We ran r2SCAN meta-GGA on LaNb3O9 (P21/m) and found that its elastic constant (C46) is -2.3 GPa.

We ran r2SCAN meta-GGA on Mg2Pd4SnBi (R-3m, No. 166) and found that its calculated band gap with spin-orbit coupling is 0.00 eV.